According to r2SCAN+U, PuLiK2Cl5 [Cmc21, #36] has a mean Bader basin volume (K) of 21.7 Å³, a mean Bader basin volume (Li) of 3.7 Å³, a mean Bader basin volume (Pu) of 24.4 Å³ and a mean Bader basin volume (Cl) of 35.6 Å³.
According to r²SCAN, Y3Al11 [Immm] has a mean Bader basin volume (Y) of 16.7 Å³ and a mean Bader basin volume (Al) of 20.0 Å³.